DFT results

ScZr3F15 in R-3c; r2SCAN; mean Bader charge (Sc): 2.29 e; mean Bader charge (Zr): 2.95 e; mean Bader charge (F): -0.74 e